Formula, Space group, Case, Functional, Result
Ca5Zn3, I4/mcm, "(001) slab, terminated by a half layer of Zn, with 2 Ca beneath", DFT-r2SCAN, work function Φ 3.18 eV
Co3ZnIn2, P4/mmm, -, DFT-r2SCAN, volume 14.3 Å^3/atom